Computed values

r2SCAN run on TaFe2Rh in P4/mmm finished: electronic DOS at the Fermi energy = 0.58 per eV per atom